{"compound": "(10-10)-oriented SmCuSi surface", "space_group": "P63/mmc", "system": "top layer 2 Sm, then CuSi", "method": "r²SCAN", "work function [eV]": 2.69}
{"compound": "Ca3Ga3SbSi2O14", "space_group": "P321", "system": "(10-10) surface, ending in O over Ca, from the bulk band edges", "method": "HSE06", "surface ionization energy [eV]": 8.92}
{"compound": "Sr5Al9", "space_group": "R-3m", "method": "r²SCAN", "vibrational free energy (50 K) [meV/atom]": 31, "vibrational free energy (100 K) [meV/atom]": 28, "vibrational free energy (200 K) [meV/atom]": 9, "vibrational free energy (298 K) [meV/atom]": -20, "vibrational free energy (600 K) [meV/atom]": -152, "vibrational free energy (1000 K) [meV/atom]": -387}
{"compound": "BeIn2Si5S12", "space_group": "P1", "method": "r²SCAN", "calculated band gap [eV]": 3.04}
{"compound": "HfZr2SiC4", "space_group": "P3m1", "system": "(11-20) in-plane biaxial strain of -0.75%", "method": "PBEsol", "remark": "doubtful", "static dielectric constant": 22.0}
{"compound": "TiNi4Rh", "space_group": "P6/mmm", "method": "r²SCAN", "resistivity times mean free path along worst axis [×10⁻¹⁶ Ω m²]": 16.9, "spin polarisation of current [%]": -17}
{"compound": "FrAmCl3", "space_group": "I4/mcm", "method": "r2SCAN+rVV10", "site moments (Am) [μB]": 6.50}
{"compound": "fcc Ag(111) on an orthorhombic Na2PtO2(001) substrate", "method": "r2SCAN+rVV10", "shortest distance across [Å]": 2.58, "interface dipole [eV]": 1.79}